DFT results

Ba2Ag5BiSe3S3 [Cm]; DFT (r2SCAN); mean interatomic distance between sulfur and its 5 nearest neighbouring atoms 2.821 Å; mean interatomic distance between selenium and its 5 nearest neighbouring atoms 2.874 Å